Compound	Space group	Functional	Remark	Result
Al10Si2O19	#6	DFT (r2SCAN)	signs depend on the cell's orientation	r33^ion -0.64 pm/V; r42^ion 0.18 pm/V; r53^ion 0.17 pm/V; r31^ion 0.14 pm/V; r13^ion -0.20 pm/V; r62^ion -0.10 pm/V
KZnAs	#187	r2SCAN and r2SCAN+rVV10	signs depend on the cell's orientation	r22^ion 1.15 pm/V
BiMgO3	#146	DFT (r2SCAN)	signs depend on the cell's orientation	r33^ion -3.00 pm/V; r51^ion 2.77 pm/V; r41^ion -3.83 pm/V; r11^ion -1.91 pm/V; r13^ion 1.21 pm/V; r22^ion -1.07 pm/V
Na2CdSnS4	#82	r2SCAN and r2SCAN+rVV10	signs depend on the cell's orientation	r41^ion -0.34 pm/V; r63^ion -0.08 pm/V; r13^ion 0.55 pm/V; r51^ion 0.38 pm/V
chalcopyrite In0.5Al0.5As	-	r2SCAN and r2SCAN+rVV10	signs depend on the cell's orientation	r63^ion 0.39 pm/V; r41^ion 0.70 pm/V
BaAg2SiSe4	#121	r2SCAN and r2SCAN+rVV10	signs depend on the cell's orientation	r41^ion 1.13 pm/V; r63^ion 0.94 pm/V
Na6WP4	#186	DFT (r2SCAN)	signs depend on the cell's orientation	r33^ion -0.13 pm/V; r13^ion -0.93 pm/V; r51^ion 0.00 pm/V
Pb2TiO(SeO3)2ClF	#4	DFT (r2SCAN)	signs depend on the cell's orientation	r22^ion -15.6 pm/V; r32^ion -5.47 pm/V; r12^ion -2.72 pm/V; r52^ion 1.34 pm/V; r43^ion -0.93 pm/V; r41^ion 0.79 pm/V
SiNF	Pmn21	r2SCAN and r2SCAN+rVV10	signs depend on the cell's orientation	r13^ion 0.61 pm/V; r51^ion 0.38 pm/V; r23^ion 0.25 pm/V; r42^ion 0.00 pm/V